Q: What does r2SCAN give for Ba2Pt4Zn3Ge (P-4m2)?
A: The interband contribution to ε_2 at 3 eV is 10 and the interband contribution to ε_2 at 5 eV is 5.4.

Task: estimate the r2SCAN result for Sr3ZrO5 (P-6m2).
Answer: formation energy from the elements -3.06 eV/atom

Task: estimate the PBEsol result for SnV2O6 (C2/c) (on the lattice of SnNb2O6).
Answer: lowest optical phonon frequency at Γ (imaginary shown as negative) -108.9 1/cm

Q: What does PBEsol give for SmNi2P2 (Fmmm) (ε_biax = +2% in the (001) plane)?
A: The magnetic moment per atom is 0.00 μ_B/atom.

Task: estimate the r2SCAN result for Hg7S5SeTe (R3m).
Answer: density 7.524 g/cm³, mean nearest-neighbor separation 2.595 angstrom, length of lattice vector a 4.283 angstrom, c-axis length 73.81 angstrom and mean distance between the mercury site and the 4 closest atoms 2.631 angstrom

Task: estimate the r2SCAN result for YMnInS3 (Pnma).
Answer: magnetic moment per atom 0.00 μ_B/atom

Q: What does r2SCAN give for Sr3IrO6 (R-3) (at 600 kelvin)?
A: The κ_L,a is 3.1 W/(m·K), the phonon thermal conductivity along b is 3.1 W/(m·K) and the LTC along the c-axis is 2.6 W/(m·K).

Q: What does r2SCAN give for CrRhPd6 (P4/mmm)?
A: The bulk modulus is 181 GPa.

Q: What does r2SCAN with spin–orbit coupling give for Ta3Mo2Fe (P4/mmm)?
A: The magnetocrystalline anisotropy K is 3.56 MJ/m³ and the magnetocrystalline anisotropy energy is 2.1 meV per magnetic atom.

Task: estimate the r2SCAN+rVV10 result for glassy Ti0.3Ga0.29Ge0.21Si0.2O1.855 (remark: a learned potential made the glass).
Answer: specific heat capacity in the harmonic approximation at 500 K 0.712 kJ/(kg K) and specific heat capacity in the harmonic approximation at 600 K 0.745 kJ/(kg K)

Q: What does MACE-MPA-0 (machine-learned potential) give for PbZrSi2O7 (C2)?
A: The atomic volume is 13.5 A^3/atom.

Q: What does r2SCAN+rVV10 give for C18H12F4N2S2 (P21/c)?
A: The mean Bader charge on carbon atoms is 0.20 e, the mean Bader charge on hydrogen atoms is 0.08 e, the mean Bader charge on nitrogen atoms is -1.22 e, the mean Bader charge on sulfur atoms is 0.27 e and the mean Bader charge on fluorine atoms is -0.68 e.